[PET-OMat, harmonic, on a structure that the potential relaxed and DFT didn't] spinel Co2TiO4 (space group Fd-3m): ratio of the lowest phonon gap's upper edge to its lower (1 if there is no gap) by a learned potential = 1.27, zero-point energy by a learned potential = 61.9 meV per atom, vibrational entropy at 298 K by a learned potential = 137.2 J/(mol K)
[PET-OMAD-S (machine-learned potential)] RbKMg2F6 (space group Fm-3m): mean linear thermal expansion coefficient at 300 K = 19.02 10⁻⁶/K, mean Grüneisen parameter at 300 K = 1.497, heat capacity at constant pressure at 300 K = 223.5 J/(mol K), entropy at 298.15 K = 254.2 J/(mol K)
[PBEsol] rutile MgF2 (space group P4_2/mnm), pressure: 6 GPa: lowest optical phonon at the zone centre (negative if imaginary) = 48.71 cm⁻¹, mean linear thermal expansion coefficient at 300 K = 6.478 10⁻⁶/K, thermal expansion coefficient across the c axis at 300 K = 4.094 10⁻⁶/K, thermal expansion coefficient along the c axis at 300 K = 11.25 10⁻⁶/K, mean Grüneisen parameter at 300 K = 0.788, heat capacity at constant pressure at 300 K = 59.19 J/(mol K); vs experiment: MgF2 (P42/mnm) at ambient pressure: linear thermal expansion coefficient 10.7 10⁻⁶/K (polycrystal, Irtran 1), linear thermal expansion coefficient 8.48 10⁻⁶/K (single crystal, in the basal plane), linear thermal expansion coefficient 14 10⁻⁶/K (single crystal, along c, at 273 or 293 K), Grüneisen parameter 1.22, heat capacity 61.6 J/(mol K) (298 K)
[r2SCAN+rVV10, harmonic] PbSbO2I (space group Cmcm), element: Sb: ratio of the lowest phonon gap's upper edge to its lower (1 if there is no gap) by r2SCAN = 1.04, zero-point energy by r2SCAN = 37.9 meV per atom, vibrational entropy at 298 K by r2SCAN = 176.0 J/(mol K), mean frequency of Sb's vibrations by r2SCAN = 155 cm⁻¹, mean force constant of Sb by r2SCAN = 236 N/m, root-mean-square displacement of Sb along one axis at 0 K by r2SCAN = 0.036 Å
[PBEsol, harmonic] LiZnGa (space group P-6m2): ratio of the lowest phonon gap's upper edge to its lower (1 if there is no gap) by PBEsol = 1.12, zero-point energy by PBEsol = 33.8 meV per atom, vibrational entropy at 298 K by PBEsol = 101.1 J/(mol K)
[PET-OMAD-S (machine-learned potential)] Be (space group P63/mmc), at 6 GPa: entropy at 298.15 K = 8.162 J/(mol K); vs experiment: Be (hcp, P63/mmc) at ambient pressure: standard entropy 9.5 J/(mol K) (298 K)
[PBEsol] rock-salt NaCl (space group Fm-3m): mean linear thermal expansion coefficient at 300 K = 38.16 10⁻⁶/K, mean Grüneisen parameter at 300 K = 1.653, heat capacity at constant pressure at 300 K = 50.54 J/(mol K), entropy at 298.15 K = 71.92 J/(mol K); vs experiment: linear thermal expansion coefficient 39.5 10⁻⁶/K (283 K), Grüneisen parameter 1.63 (298 K, thermal expansion), heat capacity 50.51 J/(mol K) (298 K), standard entropy 72.1 J/(mol K) (halite, 298.15 K)
[PET-OMAD-S (machine-learned potential)] In3AlP4 (space group P-4m2): lowest optical phonon at the zone centre (negative if imaginary) = 60.31 cm⁻¹, mean linear thermal expansion coefficient at 300 K = 4.732 10⁻⁶/K, mean Grüneisen parameter at 300 K = 0.646, heat capacity at constant pressure at 300 K = 178.00 J/(mol K), entropy at 298.15 K = 236.96 J/(mol K)
[PET-OMAD, anharmonic (SCPH), at 300 K, on a structure that the potential relaxed and DFT didn't] WNiB2 (space group Pnma), temperature: 300: volume at 300 K by SCPH in a learned potential = 9.13 Å³ per atom, vibrational entropy at 300 K by SCPH in a learned potential = 73.6 J/(mol K)
[PET-OMat, harmonic (on a structure that the potential relaxed and DFT didn't)] Na3VO4 (space group I-42m): ratio of the lowest phonon gap's upper edge to its lower (1 if there is no gap) by a learned potential = 1.2, zero-point energy by a learned potential = 59.4 meV per atom, vibrational entropy at 298 K by a learned potential = 186.4 J/(mol K), harmonic heat capacity at 298 K by a learned potential = 160.0 J/(mol K); vs experiment: Na3VO4 (hexagonal): standard entropy 190.1 J/(mol K) (298 K); Na3VO4 (phase not stated): heat capacity 164.85 J/(mol K) (298 K)
[PET-OMAD-S (machine-learned potential)] CdZn2S2Te (space group P3m1): entropy at 298.15 K = 218.16 J/(mol K)
[PBEsol] SnSi5 (space group I-4m2): lowest optical phonon at the zone centre (negative if imaginary) = 80.20 cm⁻¹, mean linear thermal expansion coefficient at 300 K = 2.938 10⁻⁶/K, mean Grüneisen parameter at 300 K = 0.457, heat capacity at constant pressure at 300 K = 125.58 J/(mol K), entropy at 298.15 K = 141.66 J/(mol K)
[a learned potential, harmonic, on a structure that the potential relaxed and DFT didn't] Ca2Ni3F12 (space group R-3): zero-point energy by a learned potential = 56.6 meV per atom, vibrational entropy at 298 K by a learned potential = 379 J/(mol K)
[a learned potential, quasi-harmonic to first order, at constant pressure, on a structure that the potential relaxed and DFT didn't] MgIr2 (space group P63/mmc): heat capacity at constant pressure at 300 K by a learned potential = 71.7 J/(mol K)
[a learned potential, harmonic, at constant volume, on a structure that the potential relaxed and DFT didn't] Sr4SnW2O12 (space group R-3): harmonic heat capacity at 298 K by a learned potential = 370 J/(mol K)
[a learned potential, harmonic, on a structure that the potential relaxed and DFT didn't] TiRuSb2 (space group P-3m1), element: Sb: ratio of the lowest phonon gap's upper edge to its lower (1 if there is no gap) by a learned potential = 1, zero-point energy by a learned potential = 31.4 meV per atom, vibrational entropy at 298 K by a learned potential = 132.4 J/(mol K), mean frequency of Sb's vibrations by a learned potential = 142 cm⁻¹, root-mean-square displacement of Sb along one axis at 298 K by a learned potential = 0.074 Å